First-principles data

When Mg/In co-doped cubic GaN (10^15 cm⁻³ Mg, 10^19 cm⁻³ In) annealed at 850 °C after growth at 860 °C, anion share 1 and a hydrogen pressure of 10^0 bar is calculated with r2SCAN (remark: hydrogen from H2 or its compound with the anion, whichever gives it the lower chemical potential), the Fermi level position at 300 K is 0.297 eV and the acceptor energy level is 0.127 eV.
We ran HSE (33% exact exchange) defect energies in mass-action equations on gallium-doped GeO2 with a dopant concentration of 10^15 cm⁻³, annealed at 430 °C after growth at 800 °C, an anion share of 1 and a hydrogen partial pressure of 10^−0.3 bar (remark: hydrogen from H2 or its compound with the anion, whichever gives it the lower chemical potential) and found that its Fermi level position at 300 K is 0.780 eV, its log10 of the compensating charge density in cm⁻³ is 14.96, its base-10 logarithm of the equilibrium solubility in cm⁻³ is 18.24 and its dopant supersaturation is -1.36 eV.
When AlN with 4% GaN, doped with 10^16.1 cm⁻³ Mg, grown at 1100 °C with anion share 1 and 10^0 bar of hydrogen is calculated with r2SCAN (remark: hydrogen from H2 or its compound with the anion, whichever gives it the lower chemical potential), the Fermi level position at 300 K is 0.277 eV and the acceptor energy level is 0.305 eV.